Calculations on Mn3P2 (trimanganese diphosphide) [Cmcm] with r2SCAN+rVV10 yield a magnetic moment of 0.00 μB/formula unit.
With DFT-r2SCAN, we obtain for the lithium zinc hafnium oxide Li2ZnHfO4 [P2/c] a magnetic moment of 0.00 μB/formula unit.
With SCAN, we obtain for L10 iron platinum [P4/mmm] a magnetic moment of 3.49 μB/formula unit.
Calculations on the chromium silicide Cr5Si3 [F222] with DFT-r2SCAN yield a magnetic moment of 0.00 μB/formula unit.
Calculations on BaLaO2Br [Cmmm] with r2SCAN+D3 yield a magnetic moment of 0.00 μB/formula unit.
With DFT-PBE, we obtain for the lithium zinc manganese oxide Li2ZnMnO4 [P-6m2] (remark: another spin order may be lower) a magnetic moment of 3.00 μB/formula unit.
Calculations on MgCdZn2Se4 [I-4] with DFT-r2SCAN yield a magnetic moment of 0.00 μB/formula unit.
Calculations on the strontium beryllium neptunium nitride SrBeNpN3 [P21/m] with DFT-r2SCAN yield a magnetic moment of 0.00 μB/formula unit.